Simulation summary

Calculations on AlGa3Se4Te2 (space group Cm) with HSE06 yield a unit cell volume of 562.4 Å³, a number of formula units Z of 2 and a volume per atom of 28.12 Å³.
Calculations on VGa₂ (space group No. 70) with PBEsol yield a unit cell volume (Z = 16) of 794.9 Å³.
Calculations on NbTiGeSi3 (space group C2) with r2SCAN yield a unit cell volume of 176.5 Å³ and a number of formula units Z of 2.
With r2SCAN, we obtain for LiCu₂Si₃P₃S₃ (space group No. 157) a unit cell volume (Z = 1) of 216.2 Å³.
Calculations on Rb₂K₂AuBr₂Cl (space group No. 10) with vdW-DF3-opt2 yield a unit cell volume of 294.9 Å³, a number of formula units Z of 1 and a volume per atom of 36.87 Å³.
Calculations on GaZrMoO6 (space group P42nm) with r2SCAN+U yield a unit cell volume (Z = 2) of 203.8 Å³ and a volume per atom of 11.32 Å³.
With PBEsol, we obtain for Pt₂Ge (space group No. 194) a unit cell volume (6 atoms) of 91.84 Å³.
Calculations on ZnNi₂O₄ spinel with PBEsol yield a unit cell volume of 541.7 Å³ and a number of atoms in the cell of 56.
Calculations on CsRbMgSe₂ (space group No. 119) with PET-OMAD-S (machine-learned potential) yield a unit cell volume of 360.7 Å³ and a number of atoms in the cell of 10.
Calculations on Sr₇CrSn₈F₄₈ (space group No. 139) with r2SCAN0 yield a unit cell volume (Z = 2) of 2575 Å³ and a volume per atom of 20.12 Å³.
Calculations on CdMgZnS₃ (space group No. 9) with PET-OMAD-S (machine-learned potential) yield a unit cell volume of 528.6 Å³, a number of formula units Z of 4 and a volume per atom of 22.02 Å³.
With PBEsol, we obtain for Ti₈C₂N₃ (space group No. 12) a unit cell volume of 301.5 Å³, a number of formula units Z of 2 and a volume per atom of 11.60 Å³.
Calculations on rhombohedral B4C (space group R-3m) with r2SCAN+SOC yield a unit cell volume (hexagonal axes) of 331.8 Å³ and a number of atoms in the cell of 45.
With PBEsol, we obtain for Ca₂MgNi₂O₆ (space group No. 38) a unit cell volume (44 atoms) of 484.0 Å³ and a volume per atom of 11.00 Å³.
Calculations on Rb2AuAgSe2 (space group C2/m) with PBEsol yield a unit cell volume of 423.7 Å³, a number of atoms in the cell of 12 and a volume per atom of 35.31 Å³.
With rev-vdW-DF2, we obtain for SnO (space group No. 64) a unit cell volume of 287.7 Å³ and a number of formula units Z of 8.
Calculations on LaMnGe (space group No. 129) with r2SCAN yield a unit cell volume of 137.3 Å³, a number of formula units Z of 2 and a volume per atom of 22.89 Å³.
Calculations on Y₂CuAu₃Al₄ (space group No. 115) with r2SCAN yield a unit cell volume of 189.2 Å³ and a number of formula units Z of 1.
Calculations on Li₆MgTe₄ (space group No. 227) with r2SCAN+rVV10 yield a unit cell volume of 2239 Å³, a number of atoms in the cell of 88 and a volume per atom of 25.44 Å³.
Calculations on Al₄P₂AsSb (space group No. 25) with LDA+SOC yield a unit cell volume of 181.2 Å³ and a number of atoms in the cell of 8.
Calculations on MoPt2-type WPt₂ with PBEsol yield a unit cell volume of 89.82 Å³ and a number of atoms in the cell of 6.
Calculations on hexagonal GeSb₄Te₇ with optB86b-vdW yield a unit cell volume of 378.0 Å³ and a number of formula units Z of 1.
Calculations on WPdP₈ (space group No. 163) with r2SCAN yield a unit cell volume (20 atoms) of 308.2 Å³.
Calculations on LuAgS₂ (space group No. 166) with r2SCAN yield a unit cell volume (hexagonal axes) of 248.3 Å³ and a number of formula units Z of 3.
Calculations on Cr3Si-type Mo₃Al with revPBE yield a unit cell volume of 123.8 Å³, a number of formula units Z of 2 and a volume per atom of 15.48 Å³.
Calculations on Sc₂InGa₃N₆ (space group No. 164) with PBEsol yield a unit cell volume (Z = 1) of 126.3 Å³.
Calculations on LiCdInI4 (space group Pnma) with r2SCAN yield a unit cell volume of 996.0 Å³, a number of atoms in the cell of 28 and a volume per atom of 35.57 Å³.
With PBEsol, we obtain for CaBiSe₃ (space group No. 12) a unit cell volume (20 atoms) of 603.2 Å³.
Calculations on MgCd2S3 (space group Cmc21) with r2SCAN yield a unit cell volume (Z = 4) of 586.5 Å³ and a volume per atom of 24.44 Å³.
Calculations on cubic Ba₃AsI₃ with r2SCAN+rVV10 yield a unit cell volume of 320.7 Å³ and a number of formula units Z of 1.
Calculations on Ba₂BiCl (space group No. 166) with PET-OMAD-S (machine-learned potential) yield a unit cell volume (hexagonal axes, Z = 3) of 472.2 Å³.
Calculations on W₃Mo₅N₈ (space group No. 164) with r2SCAN yield a unit cell volume (16 atoms) of 161.5 Å³ and a volume per atom of 10.10 Å³.